DFT results

r2SCAN + SOC predicts that electrons in YAlC [Cmcm] (remark: The undoped crystal's own electrons and holes change the coefficient by 10 μV/K or more up to 10²¹ per cm³ at 300 K, up to 10²¹ at 600 K and up to 10²¹ at 900 K, and the second set's often at heavier doping and lower temperature too. Those values hang on the overlap, and on giving electrons and holes the same relaxation time. r2SCAN can close a real gap. HSE06 gives these bands no gap) has a highest power factor over relaxation time (300 K) of 1.3 ×10¹⁰ W/(m K² s), a highest power factor over relaxation time (600 K) of 3.5 ×10¹⁰ W/(m K² s) and a highest power factor over relaxation time (900 K) of 5.4 ×10¹⁰ W/(m K² s).
r2SCAN + SOC gives MnSbF4 [I4_1/amd, no. 141] an orbital moments (spins along c, Sb) of 0.000 μB.
r²SCAN gives kesterite CZTSe [I-4, no. 82] (applied [110]–[001] shear of +3%) a lowest optical phonon at the zone centre (negative if imaginary) of 60.86 cm⁻¹.
r²SCAN gives Cu3MgScSe4 [P-43m, no. 215] a largest longitudinal e of 0.11 C/m², a largest longitudinal d of 2.3 pC/N, a largest shear d of 4.0 pC/N, a size of hydrostatic d of 0.0 pC/N, a largest longitudinal g of 27.9 mV m/N and a largest thickness coupling k2 of 0.2 %.
r²SCAN gives La3Ni2 [R-3c, no. 167] a states at the Fermi level of 0.69 per eV per atom.
GLLB-SC gives C8H6BrN [P-1] a theoretical smallest direct gap of 5.316 eV.
r²SCAN gives MgHfPt2Al2 [P-3m1, no. 164] a field gradient Vzz (Al) of 4.37 ×10²¹ V/m², a field gradient's asymmetry (Al) of 0.00, a quadrupole coupling size (Al) of 15.5 MHz and a highest NQR line (Al) of 4.64 MHz.
r²SCAN predicts that PbPdF4 [I4/mcm, no. 140] has a strongest infrared line of 456 cm-1, a strongest infrared line's intensity of 555 km/mol, a total infrared intensity of 1614 km/mol and a highest polar longitudinal frequency of 543 cm-1.
r2SCAN+rVV10 with HSE06 band edges gives Pb(001) on SnO2(101) (rutile structure) an electron barrier of -0.26 eV.
r2SCAN+rVV10 gives Ba6Nb5S17 [P1, no. 1] a volume of 24.6 Å³/atom.
r2SCAN with HSE06 band edges predicts that a substitutional Li impurity at the Mg site in ordered Mg0.25Cd0.75O [Pmmm, no. 47] (under the most favorable growth conditions for the defect) has a formation energy with Fermi level in mid gap of 0.29 eV.
r²SCAN gives the Ta 4f core level of Ta2N [P-31m] (reference: tantalum, in space group 229) a binding energy from the Fermi level of 23.18 eV, a binding energy shift of 1.58 eV, an initial state part of the shift of 1.45 eV and a screening part of the shift of 0.13 eV.
r²SCAN predicts that Ti6GaSb2 [P-62m, no. 189] (remark: metallic, and in good metals electrons carry most of the heat) has a bulk over shear modulus of 2.08, a longitudinal sound speed of 5.68 km/s, a transverse sound speed of 3.07 km/s, a mean sound speed of 3.43 km/s, a Debye temperature of 389 K and a minimum lattice thermal conductivity of 0.96 W/(m K).
r2SCAN + SOC gives TlCrAsO6 [C2] a spin magnetisation of 0.23 T.
r2SCAN+U+rVV10 gives Cu2PuI8 [C2/m] a volume of 39.3 Å³/atom.
PBEsol predicts that ZnCdAlGa3O8 [P-1] has a highest zone-centre vibration of the computed cell of 684.3 cm⁻¹ and an energy of mixing from ZnCdGa4O8 and ZnCdAl4O8 in the C2/m structure of -7.711 meV/atom.